Ni3Pt (P4/mmm) / r2SCAN / G 92.0 GPa / tensile modulus 243 GPa / Poisson's ratio 0.32 / volumetric mass density 12.9 g cm⁻³ / bulk modulus under hydrostatic loading 222 GPa / universal anisotropy index (5G_V/GR + KV/KR − 6) 0.89
HfS2 (R-3m), P on S's site / r²SCAN+rVV10 with HSE06 band edges / zero-phonon line (ZPL) for electron capture at q = 0 1.08 eV / reorganization energy for electron capture by the q = 0 defect 0.47 eV / mean phonon energy ħω for electron capture at q = 0 25 meV / lower limit of the Huang-Rhys parameter for electron capture at q = 0 19.2 / classical barrier for nonradiative electron capture in the 0 charge state 0.19 eV / emission peak energy for radiative electron capture in charge state 0 0.60 eV